{"compound": "monoclinic MnPdO4", "space_group": "C2/m", "method": "r2SCAN+D3(BJ)", "remark": "other calculations of this phase find no net moment", "net moment [μB/formula unit]": 3.0}
{"compound": "cubic CrFeCoPb", "space_group": "F-43m", "method": "PBEsol+SOC", "remark": "another spin order may be lower", "net moment [μB/formula unit]": 3.07}
{"compound": "orthorhombic Fe2CoNi", "space_group": "Pmmm", "method": "PBE", "net moment [μB/formula unit]": 6.58}
{"compound": "Ca6SnO8", "space_group": "Fm-3m", "method": "HSE06", "net moment [μB/formula unit]": 0.00}
{"compound": "tetragonal MoPd2Zn", "space_group": "P4/mmm", "method": "r²SCAN", "net moment [μB/formula unit]": 0.00}
{"compound": "2H-BaMnO3", "space_group": "P6_3/mmc", "method": "LDA+U", "remark": "not the ground state", "net moment [μB/formula unit]": 3.0}
{"compound": "tetragonal W2Si", "space_group": "P4_2/mnm", "method": "r²SCAN", "net moment [μB/formula unit]": 0.00}
{"compound": "monoclinic BaCaMn4P4", "space_group": "Pm", "method": "PBEsol", "remark": "doubtful; another spin order may be lower", "net moment [μB/formula unit]": 1.82}
{"compound": "EuCuOSe", "space_group": "P4/nmm", "method": "PBEsol", "net moment [μB/formula unit]": 6.12}
{"compound": "Sr2RuN2", "space_group": "I4/mmm", "method": "r²SCAN", "net moment [μB/formula unit]": 0.00}
{"compound": "tetragonal GaBAs2", "space_group": "I-42d", "method": "r2SCANh", "net moment [μB/formula unit]": 0.00}
{"compound": "Fe3Ge", "space_group": "Pm-3m", "method": "PBEsol", "net moment [μB/formula unit]": 6.24}
{"compound": "orthorhombic Ba2YInS5", "space_group": "Cmc2_1", "method": "PBE", "net moment [μB/formula unit]": 0.00}
{"compound": "RbP3Te2O12", "space_group": "R-3c", "method": "r²SCAN", "net moment [μB/formula unit]": 0.00}
{"compound": "rhombohedral Li4LaGe2", "space_group": "R-3m", "method": "r2SCAN+rVV10", "net moment [μB/formula unit]": 0.00}
{"compound": "monoclinic FePt2Ni", "space_group": "C2/m", "method": "PBEsol+SOC", "remark": "another spin order may be lower", "net moment [μB/formula unit]": 4.34}
{"compound": "cubic MgCd3S4", "space_group": "P-43m", "method": "r2SCAN+rVV10", "net moment [μB/formula unit]": 0.00}
{"compound": "orthorhombic Li3U2N5", "space_group": "Cmmm", "method": "PBE", "net moment [μB/formula unit]": 0.00}
{"compound": "tetragonal V7Ru", "space_group": "P4/mmm", "method": "PBEsol", "net moment [μB/formula unit]": 0.00}
{"compound": "orthorhombic LaScO3", "method": "r²SCAN", "net moment [μB/formula unit]": 0.00}
{"compound": "cubic Mn3BeSe4", "space_group": "P-43m", "method": "r²SCAN", "remark": "not the ground state", "net moment [μB/formula unit]": 15.00}
{"compound": "LiGaGeO4", "space_group": "R3", "method": "HSE06", "net moment [μB/formula unit]": 0.00}
{"compound": "tetragonal BaRuO4", "space_group": "I4_1/amd", "method": "r²SCAN", "net moment [μB/formula unit]": 0.00}
{"compound": "monoclinic Ba2FeIn2O6", "space_group": "C2/m", "method": "PBE+U", "remark": "another spin order may be lower", "net moment [μB/formula unit]": 3.78}
{"compound": "orthorhombic RbCaICl2", "space_group": "Cmcm", "method": "r²SCAN", "net moment [μB/formula unit]": 0.00}
{"compound": "trigonal ScZr3C2", "space_group": "P-3m1", "method": "r²SCAN", "remark": "the magnetic order is undecided", "net moment [μB/formula unit]": 0.69}
{"compound": "Ti5Be2B4", "space_group": "Imm2", "method": "r²SCAN", "net moment [μB/formula unit]": 0.00}
{"compound": "cubic Mg3Pr", "space_group": "Fm-3m", "method": "r²SCAN", "remark": "other calculations of this phase find no net moment", "net moment [μB/formula unit]": 2.49}
{"compound": "cubic Ba2NdPaO6", "space_group": "Fm-3m", "method": "r²SCAN", "remark": "another spin order may be lower", "net moment [μB/formula unit]": 3.0}
{"compound": "Th2Tl", "space_group": "I4/mcm", "method": "r²SCAN", "net moment [μB/formula unit]": 0.00}
{"compound": "tetragonal MgCoGa2", "space_group": "I4/mmm", "method": "r2SCAN+rVV10", "remark": "the magnetic order is undecided", "net moment [μB/formula unit]": 0.00}
{"compound": "KCu4Te4Se", "space_group": "Immm", "method": "r²SCAN", "net moment [μB/formula unit]": 0.00}